Formula  Symmetry  Functional  Direct absorption edge (α = 1 μm⁻¹) [eV]  Calculated onset energy in excess of the band gap Eg [eV]  Direct absorption edge (α = 10 μm⁻¹) [eV]  Direct-transition absorption coefficient α(589 nm) [per μm]  Ideal solar cell efficiency η (thickness L = 0.5 μm, direct absorption) [%]
RbNiRhF6  #149  r2SCAN+U shifted to the HSE06 gap  4.69  0.04  6.39  0.00  0.0
Rb2NaPuO4  #10  r2SCAN shifted to the HSE06 gap  3.44  0.38  4.61  0.00  0.7
CsY(SO4)2  P-3  r2SCAN shifted to the HSE06 gap  7.65  0.04  7.78  0.00  0.0
ZnFeI4  #82  r2SCAN+U+rVV10 shifted to the HSE06 gap  3.34  0.14  3.65  0.00  2.1